Simulation summary

Compound & Space group & System & Functional & Result \\
\hline
PrIrP & I41md & (112) surface, ending in Ir over Pr and, on the other side, ending in P over Pr & r2SCAN meta-GGA & average surface energy of the two slab faces 1.15 J m-2; mean tensile surface stress τ (in-plane average) 0.8 N/m \\
CuZr₄O₂(001) surface & #63 & Zr-terminated, with O beneath and, on the other side, O-terminated, with Zr beneath & r2SCAN meta-GGA & average surface energy of the two slab faces 1.60 J m-2; mean tensile surface stress τ (in-plane average) 1.2 N/m \\
InZn₃CuS₅(021̄) surface & #1 & InZn3CuS5-terminated, with S beneath and, on the other side, CuZn3InS4-terminated, with S beneath & r2SCAN meta-GGA & average surface energy of the two slab faces 0.49 J m-2; energy of filled surface states above the top of the valence band 0.21 eV; mean tensile surface stress τ (in-plane average) 0.1 N/m \\
Ca₈Sb₅Te(110) surface & #82 & Te-terminated, with Ca beneath and, on the other side, Ca-terminated, with Sb, 2 Ca, Sb, Ca and Sb beneath & r2SCAN+rVV10 & average surface energy of the two slab faces 0.80 J m-2; mean tensile surface stress τ (in-plane average) 0.0 N/m \\
Hg₃SeS₂(001) surface & #36 & terminated by half a plane of Hg, with SeS₂ beneath and, on the other side, terminated by half a plane of Hg, with Hg beneath & r2SCAN+rVV10 & average surface energy of the two slab faces 0.48 J m-2; mean tensile surface stress τ (in-plane average) 0.1 N/m \\
Co₅Si(010) surface & #59 & CoSi-terminated, with 2 Co beneath and, on the other side, terminated by 2 Co, with 2 Co beneath & r2SCAN meta-GGA & average surface energy of the two slab faces 2.22 J m-2; mean tensile surface stress τ (in-plane average) 1.9 N/m \\
ReNd₃O₇(101) surface & #63 & O-terminated, with O and O beneath & r2SCAN meta-GGA & average surface energy of the two slab faces 0.98 J m-2; mean tensile surface stress τ (in-plane average) 0.7 N/m \\
MoGd₃O₇(011) surface & #19 & terminated by half a plane of O, with O, O, 2 O, 2 O, 3 Gd, 2 Mo, 3 Gd, 2 O, 2 O, O, O, 2 O and 2 O beneath and, on the other side, terminated by half a plane of O, with 2 O, O, 3 O, 2 Gd, Gd₂Mo₂, 2 Gd, 3 O, O, 2 O, 2 O and O beneath & r2SCAN+U & average surface energy of the two slab faces 1.00 J m-2; energy of filled surface states above the top of the valence band 0.82 eV; mean tensile surface stress τ (in-plane average) 1.8 N/m \\